DFT results

## BaSn2IF5 [Pmma]
r²SCAN results
field gradient Vzz (Ba): -8.47 ×10²¹ V/m²
field gradient's asymmetry (Ba): 0.37
quadrupole coupling size (Ba): 48.3 MHz
highest NQR line (Ba): 24.7 MHz
field gradient Vzz (Sn): -18.0 ×10²¹ V/m²
field gradient's asymmetry (Sn): 0.02

## RbMnMo2O8 [C2/m]
r²SCAN+U results
nearest neighbours (Mo–O): 1.72 Å
nearest neighbours (Mn–O): 1.91 Å
nearest neighbours (Rb–O): 2.99 Å

## K3LaBr6 (potassium lanthanum bromide) [R-3]
PBEsol results
lowest optical phonon at the zone centre (negative if imaginary): 39.97 cm⁻¹

## EuNi4B [P6/mmm]
r²SCAN results
bulk modulus: 151 GPa